Simulation summary

K2CaThS4 (P2/m, monoclinic) was studied in r2SCAN+rVV10, where its E_above_hull equals 10 meV atom⁻¹, its atomisation energy per atom equals 4.94 eV/atom, its D_calc equals 3.66 g/cc and its E_form (SOC) equals -2.100 eV/atom.
Within DFT-r2SCAN, Li2ZnSiC2 (I-42d, tetragonal) is found to have a calculated E_gap of 1.53 eV.
Within DFT-r2SCAN, LiAl3Cu12 (Im-3m, cubic) is found to have an enthalpy of formation of -0.16 eV/atom.
A vacancy on the selenium sublattice in beta-LiAsSe2 (Wyckoff position 4a (0.01, 0.26, 0.52)) was studied in r2SCAN with HSE06 band edges (remark: further charges may be stable), where its (2+/+) level relative to the valence band maximum equals 0.50 eV, its (2+/+) level's depth below the conduction band minimum equals 0.78 eV, its (+/0) level relative to the valence band maximum equals 1.13 eV and its (+/0) level's depth below the conduction band minimum equals 0.16 eV.
Within DFT-r2SCAN, NbRhAs2 (Pnma, orthorhombic) is found to have a ratio of absorption cross-section to particle volume for a small sphere suspended in water at wavelengths of 400 to 700 nm of 10 μm²/μm³ and a ratio of absorption cross-section to particle volume for a small sphere suspended in water at wavelengths of 700 to 1350 nm of 5.6 μm²/μm³.
Bi12HfO20 (I23, cubic) (+3.6% equibiaxial strain in (001), other strain components zero) was studied in DFT-PBEsol, where its m_e* equals 0.54 m₀.
Within r2SCAN+rVV10, SrN2O6(100) [Pa-3] covered by Pt(100) [Fm-3m] (remark: this method failed a lab check: work of separation) is found to have a work of separation per unit area of 0.454 J/m².
Within DFT (LDA), Cu2Al2S3Te (C2, monoclinic) (+2.25% equibiaxial strain in (100), other strain components zero) is found to have a calculated direct band gap of 1.235 eV.
a PtSeS/Mo0.25W0.75Te2 van der Waals heterostructure was studied in HSE06 with r2SCAN's spin-orbit shift, where its calculated band gap E_g of the bottom layer equals 1.22 eV and its calculated band gap E_g of the top layer equals 2.11 eV.
CdPb3Se2STe (Cm, monoclinic) (using the CdHg3Se2STe cell parameters) was studied in PET-OMAD-S (machine-learned potential), where its minimum optical phonon frequency ω_min at the Γ point (imaginary modes negative) equals 13.51 1/cm.
Within r2SCAN+rVV10 with HSE06 band edges, Sr2TiO4(001) covered by Pd(001) is found to have an n-SBH of 1.29 eV.
Within r2SCAN+rVV10, ZnO(11-20) [P63mc] covered by TiAl3(112) [I4/mmm] (remark: this method failed a lab check: work of separation) is found to have a work of separation per unit area of 2.43 J/m².
YCuGe2 (P21/m, monoclinic) was studied in DFT-r2SCAN, where its ratio of absorption cross-section to particle volume for a small sphere suspended in water at wavelengths of 400 to 700 nm equals 12 μm²/μm³ and its ratio of absorption cross-section to particle volume for a small sphere suspended in water at wavelengths of 700 to 1350 nm equals 3.9 μm²/μm³.
Within G0W0@r2SCAN, Ga2TeSe2 (Cc, monoclinic) is found to have a calculated G₀W₀ quasiparticle band gap of 1.58 eV.
Within DFT-r2SCAN, SrLa2YIr (P4/mmm, tetragonal) is found to have a ħω_p (intraband, unscreened) of 2.90 eV, a lowest principal unscreened plasma frequency of 2.70 eV, a lowest volume plasmon energy E_p of 10.15 eV, a solar absorptivity of the opaque material of 45 %, a visible light transmittance of a 10 nm film of 28 % and a width of the photon-energy range with hyperbolic dispersion of 0.00 eV.
VIrPt2 (P4/mmm, tetragonal) was studied in r2SCAN + spin-orbit coupling, where its V orbital moment for magnetization along the a axis equals 0.021 Bohr magnetons.